Computed values

Calculations on LiMn5Sn2 in P4/mmm with DFT-r2SCAN yield a heat of formation of -0.10 eV atom⁻¹.